Simulation summary

According to DFT (r2SCAN), Ni7Ta8B6 in P-6 has a unit cell volume (Z = 1) of 255.2 Å³ and a volume per atom of 12.15 Å³.
According to DFT (r2SCAN), monoclinic rubidium bichromate in P2_1/c has a cell volume (Z = 4) of 799.0 Å³ and a volume per atom of 18.16 Å³.
According to BLYP, AlIn5As6 in Cm has a conventional cell volume of 732.8 Å³, a number of atoms in the cell of 24 and a volume per atom of 30.53 Å³.
According to DFT-PBEsol, AlHgZr2 in I4/mmm has a conventional cell volume (Z = 2) of 156.6 Å³.
At the r²SCAN-L level, AgTi in R-3m shows a volume of the unit cell (hexagonal axes) of 103.4 Å³ and a number of formula units Z of 3.
At the BEEF-vdW level, Pt2HfSe4Te2 in Cm shows a cell volume V of 482.2 Å³ and a number of formula units Z of 2.
At the hybrid DFT (HSE06) level, In2C in P6_3/mmc shows a unit cell volume of 112.3 Å³ and a number of atoms in the cell of 6.
At the DFT (LDA) level, Ga4PAsSb2 in P-4m2 shows a volume of the conventional unit cell of 193.9 Å³ and a number of atoms in the cell of 8.
At the DFT-PBE level, BeSrSi in P6_3/mmc shows a unit-cell volume (Z = 2) of 129.2 Å³ and a volume per atom of 21.54 Å³.
According to PET-OMAD-S (machine-learned potential), Mo3Nb in Cmmm has a unit-cell volume (8 atoms) of 126.5 Å³.
According to DFT (r2SCAN), InNi6Te2 in I4mm has a cell volume V of 272.3 Å³, a number of atoms in the cell of 18 and a volume per atom of 15.13 Å³.
At the DFT (r2SCAN) level, Ni5SiBi in I4/mmm shows a volume of the unit cell (Z = 4) of 353.4 Å³ and a volume per atom of 12.62 Å³.
According to DFT (r2SCAN), YIr2B2C in I4/mmm has a unit-cell volume of 150.0 Å³, a number of atoms in the cell of 12 and a volume per atom of 12.50 Å³.
At the DFT-PBEsol level, Sn2GaPtBa in I4mm shows a unit cell volume (Z = 2) of 245.6 Å³.
At the DFT (r2SCAN) level, Ti5Ge in Cmmm shows a unit cell volume (Z = 2) of 197.8 Å³.
At the PET-OMat-S (machine-learned potential) level, Al4NiCoPt2 in P4mm shows a conventional cell volume of 106.1 Å³, a number of formula units Z of 1 and a volume per atom of 13.26 Å³.